First-principles data

crystal & space group & functional & Curie temperature from energy mapping [K] \\
\hline
KPdCrF6 & R3 & r2SCAN+U fit to orders, Monte Carlo & 149 \\